DFT results

Crystal & Space group & Functional & Result \\
\hline
La2Pt4InSb3 & P-4m2 & r²SCAN & electric field gradient (EFG) V$_{zz}$ at lanthanum nuclei -3.65 ×10²¹ V/m²; EFG asymmetry parameter η at the La site 0.74; La quadrupolar coupling constant C$_{Q}$ (absolute value) 18.2 MHz; max. NQR freq. (La) 3.67 MHz; electric field gradient (EFG) V$_{zz}$ at indium nuclei -9.35 ×10²¹ V/m²; EFG asymmetry parameter η at the In site 0.00 \\
V-Pd-Pt compound V$_{2}$PdPt$_{5}$ & Pbam & r²SCAN & electric field gradient (EFG) V$_{zz}$ at vanadium nuclei -0.33 ×10²¹ V/m²; V quadrupolar coupling constant C$_{Q}$ (absolute value) 0.414 MHz; max. NQR freq. (V) 0.086 MHz; electric field gradient (EFG) V$_{zz}$ at palladium nuclei -3.05 ×10²¹ V/m²; EFG asymmetry parameter η at the Pd site 0.17 \\
Ag$_{2}$BaSiTe$_{2}$S$_{2}$ & C2 & r2SCAN+rVV10 & electric field gradient (EFG) V$_{zz}$ at barium nuclei -2.90 ×10²¹ V/m²; EFG asymmetry parameter η at the Ba site 0.39; Ba quadrupolar coupling constant C$_{Q}$ (absolute value) 16.5 MHz; max. NQR freq. (Ba) 8.47 MHz; electric field gradient (EFG) V$_{zz}$ at silicon nuclei -2.05 ×10²¹ V/m²; EFG asymmetry parameter η at the Si site 0.38 \\
Hf-Fe-Sn compound Hf$_{5}$FeSn$_{3}$ & P6$_{3}$/mcm & r²SCAN & electric field gradient (EFG) V$_{zz}$ at iron nuclei -3.47 ×10²¹ V/m²; EFG asymmetry parameter η at the Fe site 0.00; electric field gradient (EFG) V$_{zz}$ at tin nuclei -9.50 ×10²¹ V/m²; EFG asymmetry parameter η at the Sn site 0.69 \\
Ba$_{3}$BAsS$_{7}$ & Pnma & r2SCAN+rVV10 & electric field gradient (EFG) V$_{zz}$ at boron nuclei 2.47 ×10²¹ V/m²; EFG asymmetry parameter η at the B site 0.14; B quadrupolar coupling constant C$_{Q}$ (absolute value) 2.42 MHz; max. NQR freq. (B) 1.21 MHz; electric field gradient (EFG) V$_{zz}$ at arsenic nuclei 1.01 ×10²¹ V/m²; EFG asymmetry parameter η at the As site 0.90 \\
Mn2RhPt & I4/mmm & r²SCAN & electric field gradient (EFG) V$_{zz}$ at manganese nuclei -1.45 ×10²¹ V/m²; EFG asymmetry parameter η at the Mn site 0.00; Mn quadrupolar coupling constant C$_{Q}$ (absolute value) 11.6 MHz; max. NQR freq. (Mn) 3.47 MHz; electric field gradient (EFG) V$_{zz}$ at rhodium nuclei 2.43 ×10²¹ V/m²; EFG asymmetry parameter η at the Rh site 0.00 \\
Sr-Zn-In compound Sr$_{2}$ZnIn$_{3}$ & Cm & r²SCAN & electric field gradient (EFG) V$_{zz}$ at zinc nuclei 2.33 ×10²¹ V/m²; EFG asymmetry parameter η at the Zn site 0.16; Zn quadrupolar coupling constant C$_{Q}$ (absolute value) 6.86 MHz; max. NQR freq. (Zn) 2.05 MHz \\
K$_{2}$AuCl$_{4}$ (potassium gold chloride) & P4/mmm & r2SCAN+rVV10 & electric field gradient (EFG) V$_{zz}$ at potassium nuclei -0.086 ×10²¹ V/m²; EFG asymmetry parameter η at the K site 0.62; K quadrupolar coupling constant C$_{Q}$ (absolute value) 0.125 MHz; max. NQR freq. (K) 0.067 MHz; electric field gradient (EFG) V$_{zz}$ at chlorine nuclei 16.6 ×10²¹ V/m²; EFG asymmetry parameter η at the Cl site 0.05 \\
TmPdAs (thulium palladium arsenide) & Pnma & r²SCAN & electric field gradient (EFG) V$_{zz}$ at arsenic nuclei 11.3 ×10²¹ V/m²; EFG asymmetry parameter η at the As site 0.27; As quadrupolar coupling constant C$_{Q}$ (absolute value) 85.0 MHz; max. NQR freq. (As) 43.0 MHz \\
Mg-Au-Al compound MgAuAl & P-62m & r²SCAN & electric field gradient (EFG) V$_{zz}$ at magnesium nuclei 0.38 ×10²¹ V/m²; Mg quadrupolar coupling constant C$_{Q}$ (absolute value) 1.83 MHz; max. NQR freq. (Mg) 0.542 MHz; electric field gradient (EFG) V$_{zz}$ at aluminum nuclei -0.57 ×10²¹ V/m²; EFG asymmetry parameter η at the Al site 0.94 \\
AgIrS$_{2}$O$_{8}$ & C2/m & r²SCAN & electric field gradient (EFG) V$_{zz}$ at silver nuclei -5.34 ×10²¹ V/m²; EFG asymmetry parameter η at the Ag site 0.38; electric field gradient (EFG) V$_{zz}$ at sulfur nuclei -3.26 ×10²¹ V/m²; S quadrupolar coupling constant C$_{Q}$ (absolute value) 5.47 MHz; max. NQR freq. (S) 2.75 MHz \\
Fe7Co & Immm & r²SCAN & electric field gradient (EFG) V$_{zz}$ at cobalt nuclei 0.99 ×10²¹ V/m²; EFG asymmetry parameter η at the Co site 0.64; Co quadrupolar coupling constant C$_{Q}$ (absolute value) 10.1 MHz; max. NQR freq. (Co) 2.06 MHz \\